formula	symmetry	functional	result
rhombohedral HgGe2I4	R-3m	r2SCAN+rVV10	theoretical VBM–CBM gap 2.07 eV
trigonal TlMgAlCl6	P312	DFT-PBEsol	elastic tensor component C33 25.14 GPa; elastic tensor component C44 9.00 GPa; νH 0.314; longitudinal acoustic velocity (polycrystalline average) 3.365 km s⁻¹; speed of sound (shear waves, polycrystal) 1.752 km s⁻¹; Debye temperature derived from elastic moduli 195.3 K